Calculated properties

1. V3Co7 in C2/m: r2SCAN+rVV10 unit-cell volume 212.6 Å³, number of formula units Z 2
2. RbMg4LuSb4 in P2/m: GGA-PBEsol cell volume V (10 atoms) 287.8 Å³